Calculated properties

- hexagonal W$_2$BSi in P$\bar{6}$m2, #187: DFT (PBEsol) ρ 13.13 g/cm3, average distance from each atom to its closest neighbor 2.330 Å, lattice parameter a 2.959 Å, unit-cell edge length c 6.780 Å, mean B-site bond distance (CN = 6) 2.249 Å
- CaThOs4P4 in P4/mmm: r2SCAN meta-GGA ρ 11.56 g/cm3, energy above the lowest-energy combination of other phases 68 meV/atom, E$_{coh}$ per atom 6.17 eV atom⁻¹, Fermi-level density of states 0.33 per eV per atom